Computed values

Q: What does DFT-r2SCAN give for the (100) surface of BaNb2O6 (Pmma) (outermost layer a half layer of BaO, subsurface O)?
A: The scalar surface stress ½ Tr f (positive if tensile) is 0.7 N/m.

Q: What does DFT-r2SCAN give for the (100) surface of antiferroelectric KCN (outermost layer KCN, subsurface KCN)?
A: The scalar surface stress ½ Tr f (positive if tensile) is -0.2 N/m.

Task: estimate the DFT-r2SCAN result for the (110) surface of full-Heusler YPd2Bi (outermost layer YPd2Bi, subsurface YPd2Bi).
Answer: scalar surface stress ½ Tr f (positive if tensile) 1.8 N/m

Task: estimate the DFT-r2SCAN result for the (101) surface of rammelsbergite (NiAs2) (Pnnm) (outermost layer As, subsurface Ni).
Answer: scalar surface stress ½ Tr f (positive if tensile) 0.0 N/m